Computed values

At the r2SCAN+rVV10 level, In(101) on Ta2O5(100) (B-type pentoxide structure) (remark: this method failed a lab check: a work of adhesion's change between two substrates) shows an interfacial cleavage energy of 0.51 J m⁻², a W$_{ad}$ (capped at 2γ_metal) of 0.51 J m⁻² and a wetting angle of 90 °.
At the HSE06 with spin-orbit coupling where it matters, over all directions level, CuZnGaSe3 (Cm) shows an electron band mass of 0.13 m₀.
At the DFT-LDA level, In2Ga3As2Bi3 (Imm2) shows an average DOS within approximately ±0.2 eV of the Fermi level of 0.104 states/eV per atom.
At the r2SCAN meta-GGA level, tetragonal Co2ErB2 (#139) shows a ħω_p of 4.56 eV, a v$_F$,rms of 5.53 ×10⁵ m/s, a bulk resistivity × electron mean free path of 13.5 ×10⁻¹⁶ Ω m², a ħω_p,min of 4.09 eV, a ħω_p (max) of 5.39 eV and a product of bulk resistivity and mean free path (ρ$_{0λ}$) along the optimal axis of 9.63 ×10⁻¹⁶ Ω m².
According to HSE06 hybrid DFT, chalcopyrite silver aluminum sulfide (window: 150 450) has a position of the strongest Raman peak between 150 and 450 cm⁻¹ (HSE06) of 290 1/cm, a HSE06-calculated scattering efficiency S of the strongest Raman band in the 150–450 cm⁻¹ region of 348.1 10⁻⁹ per cm and steradian, a HSE06-calculated total Raman efficiency S$_{tot}$ in the 150–450 cm⁻¹ window without LO lines of 492.8 10⁻⁹ per cm and steradian, a Raman area ratio A$_{peak}$/A$_{total}$ (strongest peak within 150–450 cm⁻¹ over full spectrum, HSE06) of 49 % and a highest Γ-point phonon frequency without LO–TO splitting (HSE06) of 439 1/cm.
At the r2SCAN meta-GGA level, BaAgGa$_2$Al (I$\bar{4}$m2) shows a Ba 5d partial density of states at the Fermi level per eV per Ba atom of 0.47, an Ag 4d partial density of states at the Fermi level per eV per Ag atom of 0.062, a Ga 4s partial density of states at the Fermi level per eV per Ga atom of 0.034, a Ga 4p partial density of states at the Fermi level per eV per Ga atom of 0.45 and an Al 3p partial density of states at the Fermi level per eV per Al atom of 0.20.
At the r2SCAN meta-GGA level, the (001) face of BaMgZn$_2$Al (I$\bar{4}$m2) (terminated by Ba over Zn and, on the other side, terminated by Zn over MgAl) shows a surface energy averaged over both terminations of 0.84 J m⁻² and a directionally averaged mean tensile surface stress f of 0.4 N/m.
According to r2SCAN meta-GGA, Zn$_5$N$_3$ (P$\bar{3}$m1) has a volume of 13.1 Å³ per atom.
According to r2SCAN+rVV10, rhombohedral thallium antimony telluride (10$\bar{1}$4) covered by cubic HfPdSn(110) has a work of separation (WoS) of 1.66 J m⁻², a shortest interfacial contact distance of 2.58 Å and a dipole potential step across the interface of 0.0169 eV.
According to HSE06 hybrid DFT, Pd$_5$ZnP (P4/mmm) has a volume of 14.7 Å³ per atom.
According to r2SCAN meta-GGA, Ta$_4$MnFe$_3$ (P4/mmm) has a magnetic moment per atom of 0.36 μB/atom.
According to DFT (PBEsol), Y$_4$Po$_3$Te (Pm$\bar{3}$m) has an average DOS within approximately ±0.2 eV of the Fermi level of 0.602 states/eV per atom.